Computed values

DD-RSH-CAM gives selenium on the arsenic site in As2SeS2 (space group P2_1/c) (Wyck. 4e, frac. coords [0.05, 0.13, 0.28]) a transition level above valence band (+1/0) of 1.17 eV, a transition level below conduction band (+1/0) of 0.78 eV, a transition level above valence band (0/-1) of 1.21 eV and a transition level below conduction band (0/-1) of 0.75 eV.